{"compound": "SrLaPt2As2", "space_group": "P-3m1, No. 164", "method": "r2SCAN", "energy below which phonons contribute half of the electrical resistivity at 77 K [meV]": 8.0}
{"compound": "Sc3Mg2Pd2", "space_group": "C2/m", "method": "r2SCAN", "zz component of the Mg electric-field-gradient tensor in its principal axis system [×10²¹ V/m²]": -0.43, "ηQ(Mg)": 0.74, "magnitude of the Mg quadrupole coupling constant [MHz]": 2.06, "highest-frequency Mg NQR line [MHz]": 0.569, "zz component of the Pd electric-field-gradient tensor in its principal axis system [×10²¹ V/m²]": 8.78, "ηQ(Pd)": 0.73}
{"compound": "Ba5Al", "space_group": "P4/mmm, No. 123", "method": "r2SCAN", "formation energy per atom [eV/atom]": -0.06}
{"compound": "YScI6", "space_group": "C2, No. 5", "method": "r2SCAN+rVV10", "energy above the ground-state hull [meV per atom]": 7, "cohesive energy Ec [eV/atom]": 3.68, "crystallographic density Dx [g/cm3]": 4.60, "energy of formation including the spin-orbit interaction [eV/atom]": -1.505}